First-principles data

TcSn15Ge8Si7Te (P1) by r²SCAN -> cell volume 902.1 Å³, number of formula units Z 1
ordered Sn0.25Si0.75O2 (Cmmm) by rigid-ion Morse (force field) -> cell volume 220.6 Å³, number of atoms in the cell 24